According to HSE, the vacancy-Y pair (V_O–Y_Zr) in zircon (ZrSiO₄) (remark: shallow levels aren't counted) has a highest stable charge of 1 e and a lowest stable charge of -1 e.

According to HSE, the vacancy-F pair (V_O–F_O) in beta-Ga₂O₃ (remark: shallow levels aren't counted) has a highest stable charge of 3 e and a lowest stable charge of 1 e.

At the HSE level, the Sn-Mo pair (Sn_In–Mo_In) in bixbyite In₂O₃ (remark: shallow levels aren't counted) shows a highest stable charge of 4 e and a lowest stable charge of 2 e.

According to HSE, the vacancy-O pair (V_P–O_P) in InP (remark: the host may rearrange around O_P–v_P(+2); shallow levels aren't counted) has a highest stable charge of 2 e.